crystal  symmetry  method  result
YFe5  P6/mmm  MACE-MPA-0 (machine-learned potential)  unit cell volume 88.51 Å³; number of formula units Z 1
CaTiPb2O6  F-43m  HSE06  unit cell volume (Z = 4) 526.8 Å³
Hf$_{5}$Ni$_{21}$Pt$_{5}$Te$_{10}$  No. 79  r2SCAN  unit cell volume (Z = 2) 1414 Å³; volume per atom 17.24 Å³
NaSb$_{2}$Si$_{2}$O$_{6}$N  No. 155  r2SCAN  unit cell volume (hexagonal axes, 36 atoms) 544.3 Å³
Gd$_{3}$Ag$_{2}$Al  No. 123  SevenNet-0 (machine-learned potential)  unit cell volume 149.2 Å³; number of formula units Z 1
Ba$_{3}$Y$_{2}$Hf$_{2}$Si$_{16}$N$_{28}$  No. 156  r2SCAN  unit cell volume (51 atoms) 602.3 Å³; volume per atom 11.81 Å³
LiCuNi$_{8}$Co$_{8}$Ga$_{6}$O$_{32}$  No. 115  r2SCAN  unit cell volume 533.1 Å³; number of atoms in the cell 56
Ta4Ir5Zn  P4/mmm  r2SCAN  unit cell volume 154.2 Å³; number of atoms in the cell 10
Sc$_{3}$InGa$_{2}$N$_{6}$  No. 10  PET-MAD-S 1.6 (machine-learned potential)  unit cell volume (Z = 1) 131.1 Å³
ZrNiGe  No. 62  PET-OMat-S (machine-learned potential)  unit cell volume (12 atoms) 188.7 Å³
Cu$_{2}$HgGeTe$_{2}$S$_{2}$  No. 42  PET-OMat-S (machine-learned potential)  unit cell volume 795.7 Å³; number of atoms in the cell 32
Hf$_{6}$Ni$_{8}$Be$_{15}$  No. 225  r2SCAN  unit cell volume (Z = 4) 1304 Å³